DFT results

r2SCAN meta-GGA run on NaCdAsO₄ (Pnma) finished: electron effective mass mn* (density of states) = 0.36 m₀, Nc at room temperature = 5.5e+18 cm^-3, energy of the next conduction band above the lowest one = 1.49 eV, effective hole mass = 3.5 m₀, density of states effective mass of holes = 4.2 m₀, effective density of states in the valence band at room temperature = 2.2e+20 cm^-3
r2SCAN+rVV10 run on KHfPS5 (C2/m) finished: electron effective mass mn* (density of states) = 2.5 m₀, Nc at room temperature = 9.6e+19 cm^-3, energy of the next conduction band above the lowest one = 0.30 eV, effective hole mass = 3.5 m₀, density of states effective mass of holes = 5.6 m₀, effective density of states in the valence band at room temperature = 3.3e+20 cm^-3
r2SCAN+U run on Ca₃Co(SeO₃)₄ (I4₁/a) finished: electron effective mass mn* (density of states) = 8.9 m₀, Nc at room temperature = 6.7e+20 cm^-3, CB1–CB2 separation within the CBM spin channel = 0.00 eV, energy offset to the CBM of the other spin channel = 0.53 eV, effective hole mass = 9.0 m₀, density of states effective mass of holes = 6.7 m₀
r2SCAN meta-GGA run on La₃CuSiS₇ (P6₃) finished: electron effective mass mn* (density of states) = 1.6 m₀, Nc at room temperature = 5.1e+19 cm^-3, energy of the next conduction band above the lowest one = 0.47 eV, effective hole mass = 3.6 m₀, density of states effective mass of holes = 4.5 m₀, effective density of states in the valence band at room temperature = 2.4e+20 cm^-3
r2SCAN+U+rVV10 run on RbLiCoBr₄ (P2₁/m) finished: electron effective mass mn* (density of states) = 13 m₀, Nc at room temperature = 1.2e+21 cm^-3, CB1–CB2 separation within the CBM spin channel = 0.04 eV, effective hole mass = 1.6 m₀, density of states effective mass of holes = 2.6 m₀, effective density of states in the valence band at room temperature = 1.1e+20 cm^-3
r2SCAN+rVV10 run on La[B(OH)₄](SO₄)·H₂O (P1̄) finished: electron effective mass mn* (density of states) = 26 m₀, Nc at room temperature = 3.4e+21 cm^-3, energy of the next conduction band above the lowest one = 0.04 eV, effective hole mass = 18 m₀, hole eff. mass (in-plane) = 17 m₀, density of states effective mass of holes = 18 m₀
r2SCAN+rVV10 run on RbLaMgTe₃ (Cmcm) finished: electron effective mass mn* (density of states) = 0.72 m₀, Nc at room temperature = 1.5e+19 cm^-3, energy of the next conduction band above the lowest one = 0.19 eV, effective hole mass = 1.0 m₀, density of states effective mass of holes = 2.5 m₀, effective density of states in the valence band at room temperature = 1e+20 cm^-3
r2SCAN meta-GGA run on Rb₂HPO₄ (P2₁) finished: electron effective mass mn* (density of states) = 0.49 m₀, Nc at room temperature = 8.5e+18 cm^-3, energy of the next conduction band above the lowest one = 1.95 eV, effective hole mass = 37 m₀, density of states effective mass of holes = 23 m₀, effective density of states in the valence band at room temperature = 2.8e+21 cm^-3
r2SCAN+rVV10 run on KSe₃ (C2) finished: electron effective mass mn* (density of states) = 1.2 m₀, Nc at room temperature = 3.1e+19 cm^-3, energy of the next conduction band above the lowest one = 0.48 eV, effective hole mass = 0.86 m₀, density of states effective mass of holes = 0.90 m₀, effective density of states in the valence band at room temperature = 2.1e+19 cm^-3
r2SCAN meta-GGA run on clinopyroxene MgGeO3 (C2/c) finished: electron effective mass mn* (density of states) = 0.38 m₀, Nc at room temperature = 5.9e+18 cm^-3, energy of the next conduction band above the lowest one = 2.11 eV, effective hole mass = 2.2 m₀, density of states effective mass of holes = 3.2 m₀, effective density of states in the valence band at room temperature = 1.4e+20 cm^-3
r2SCAN meta-GGA run on HoPS₄ (holmium thiophosphate) (I4₁/acd) finished: electron effective mass mn* (density of states) = 3.7 m₀, Nc at room temperature = 1.8e+20 cm^-3, energy of the next conduction band above the lowest one = 0.00 eV, effective hole mass = 1.5 m₀, density of states effective mass of holes = 2.3 m₀, effective density of states in the valence band at room temperature = 8.8e+19 cm^-3
r2SCAN meta-GGA run on NaAg(NO₃)₂ (C2/c) finished: electron effective mass mn* (density of states) = 2.2 m₀, Nc at room temperature = 8.1e+19 cm^-3, energy of the next conduction band above the lowest one = 0.65 eV, effective hole mass = 9.7 m₀, density of states effective mass of holes = 19 m₀, effective density of states in the valence band at room temperature = 2.1e+21 cm^-3
r2SCAN+rVV10 run on CuAlSnSe₄ (I4̄) finished: electron effective mass mn* (density of states) = 0.19 m₀, Nc at room temperature = 2.1e+18 cm^-3, energy of the next conduction band above the lowest one = 1.21 eV, effective hole mass = 1.0 m₀, density of states effective mass of holes = 1.4 m₀, effective density of states in the valence band at room temperature = 4.2e+19 cm^-3
r2SCAN meta-GGA run on Al₄GeO₈ (C2/m) finished: electron effective mass mn* (density of states) = 0.44 m₀, Nc at room temperature = 7.2e+18 cm^-3, energy of the next conduction band above the lowest one = 2.48 eV, effective hole mass = 5.3 m₀, density of states effective mass of holes = 6.9 m₀, effective density of states in the valence band at room temperature = 4.5e+20 cm^-3
r2SCAN+U run on Sr₂Ti₆O₁₃ (C2/m) finished: electron effective mass mn* (density of states) = 8.6 m₀, Nc at room temperature = 6.3e+20 cm^-3, CB1–CB2 separation within the CBM spin channel = 0.00 eV, effective hole mass = 11 m₀, density of states effective mass of holes = 11 m₀, effective density of states in the valence band at room temperature = 9.6e+20 cm^-3
r2SCAN meta-GGA run on CsRhPbH₆ (P3m1) finished: electron effective mass mn* (density of states) = 2.7 m₀, Nc at room temperature = 1.1e+20 cm^-3, energy of the next conduction band above the lowest one = 1.79 eV, effective hole mass = 2.8 m₀, density of states effective mass of holes = 8.4 m₀, effective density of states in the valence band at room temperature = 6.1e+20 cm^-3
r2SCAN+rVV10 run on Rb₂SrCdBr₆ (P2₁/c) finished: electron effective mass mn* (density of states) = 0.45 m₀, Nc at room temperature = 7.6e+18 cm^-3, energy of the next conduction band above the lowest one = 0.26 eV, effective hole mass = 8.4 m₀, density of states effective mass of holes = 12 m₀, effective density of states in the valence band at room temperature = 1.1e+21 cm^-3
r2SCAN+rVV10 run on KNaYCl₅ (C2/c) finished: electron effective mass mn* (density of states) = 4.3 m₀, Nc at room temperature = 2.2e+20 cm^-3, energy of the next conduction band above the lowest one = 0.03 eV, effective hole mass = 3.1 m₀, density of states effective mass of holes = 3.9 m₀, effective density of states in the valence band at room temperature = 1.9e+20 cm^-3
r2SCAN meta-GGA run on Na₃TbHo₂S₆ (C2/m) finished: electron effective mass mn* (density of states) = 1.4 m₀, Nc at room temperature = 4.1e+19 cm^-3, energy of the next conduction band above the lowest one = 0.42 eV, effective hole mass = 1.0 m₀, density of states effective mass of holes = 2.0 m₀, effective density of states in the valence band at room temperature = 7.1e+19 cm^-3
r2SCAN+rVV10 run on K₂AgBi (Cmcm) finished: electron effective mass mn* (density of states) = 0.24 m₀, Nc at room temperature = 2.9e+18 cm^-3, energy of the next conduction band above the lowest one = 0.13 eV, effective hole mass = 1.9 m₀, density of states effective mass of holes = 2.0 m₀, effective density of states in the valence band at room temperature = 7e+19 cm^-3
r2SCAN meta-GGA run on Fr2SnO3 (Cmcm) finished: electron effective mass mn* (density of states) = 0.30 m₀, Nc at room temperature = 4.1e+18 cm^-3, energy of the next conduction band above the lowest one = 1.96 eV, effective hole mass = 6.5 m₀, density of states effective mass of holes = 7.6 m₀, effective density of states in the valence band at room temperature = 5.2e+20 cm^-3
r2SCAN+U+rVV10 run on FeUI₆ (C2/m) finished: electron effective mass mn* (density of states) = 10 m₀, Nc at room temperature = 8.2e+20 cm^-3, CB1–CB2 separation within the CBM spin channel = 0.03 eV, effective hole mass = 13 m₀, density of states effective mass of holes = 9.0 m₀, effective density of states in the valence band at room temperature = 6.8e+20 cm^-3
r2SCAN+rVV10 run on AgHP₂O₆ (C2/c) finished: electron effective mass mn* (density of states) = 0.91 m₀, Nc at room temperature = 2.2e+19 cm^-3, energy of the next conduction band above the lowest one = 3.11 eV, effective hole mass = 4.1 m₀, density of states effective mass of holes = 4.1 m₀, effective density of states in the valence band at room temperature = 2.1e+20 cm^-3
r2SCAN+U run on SrNiTi(PO4)3 (R3) finished: electron effective mass mn* (density of states) = 8.0 m₀, Nc at room temperature = 5.7e+20 cm^-3, CB1–CB2 separation within the CBM spin channel = 0.00 eV, energy offset to the CBM of the other spin channel = 2.26 eV, effective hole mass = 3.0 m₀, density of states effective mass of holes = 6.4 m₀